{"compound": "orthorhombic Ta2AlW6Ti3", "space_group": "Imm2", "method": "DFT (LDA)", "calculated band gap [eV]": 0.00}
{"compound": "ScMg2Pd2Ga", "space_group": "Pmc21", "method": "DFT-r2SCAN", "calculated band gap [eV]": 0.00}
{"compound": "orthorhombic HfO2", "space_group": "Pca2_1", "method": "optPBE-vdW", "calculated band gap [eV]": 4.37, "expt.": "HfO2 (phase not stated): band gap 5.8 eV (approximate)"}
{"compound": "(100) tetragonal ScRuNiSi2 surface", "space_group": "I-4m2", "system": "5.8 Å film", "method": "optPBE-vdW", "calculated band gap [eV]": 0.00}
{"compound": "(100) monoclinic BaZrWN4 surface", "space_group": "P2_1/m", "system": "10.9 Å film", "method": "DFT-PBEsol", "calculated band gap [eV]": 1.42}
{"compound": "tetragonal MnCo2Pd", "space_group": "P4mm", "method": "DFT-HSE06", "calculated band gap [eV]": 0.00}
{"compound": "barite-type PbCrO4", "method": "DFT-r2SCAN", "calculated band gap [eV]": 2.07, "expt.": "PbCrO4 (P21/c): band gap 2.3 eV"}
{"compound": "monoclinic Hf2GeS4Se2", "space_group": "Cm", "method": "B3LYP", "calculated band gap [eV]": 1.39}